Nb on β-Ga2O3(100)
functional: r2SCAN with HSE06 band edges
remark: this method failed its lab check
n-type SBH: 0.16 eV
p-type SBH: 4.03 eV

P-31c Ti6O(10-10) on Pmc21 AlGaN2(010) [wurtzite (10-10)]
functional: r2SCAN+rVV10 with HSE06 band edges
remark: this method failed a lab check: a barrier's change between two metals on one substrate
n-type SBH: 1.51 eV
p-type SBH: 2.87 eV